| Crystal | Symmetry | System | Method | Result |
|---|---|---|---|---|
| barium tungsten oxide Ba<sub>2</sub>WO<sub>5</sub> | Pnma | tin-on-tungsten substitution (Sn<sub>W</sub>), 1 out of 4 | r²SCAN | substitution energy 7.4 eV |
| lanthanum uranium plutonium nitride La<sub>2</sub>UPuN<sub>6</sub> | P2<sub>1</sub>/c | - | r²SCAN shifted to the HSE06 gap | theoretical onset above band gap 0.11 eV; onset of direct absorption at 10 per μm 2.55 eV; direct absorption at 589 nm 3.0 per μm; efficiency of an ideal solar cell 0.5 μm thick by direct absorption 21.0 % |
| molybdenum manganese iridium germanide MoMnIrGe | F-43m | +2% strain along the [001] axis, no transverse cell relaxation | LDA | net magnetic moment 0.5 μB per atom |
| rock salt ZrN | Fm-3m | platinum–vacancy pair moving on the zirconium sublattice | r²SCAN | migration barrier (in all three dimensions) 3.28 eV; top of the highest hop in which the guest moves 3.28 eV |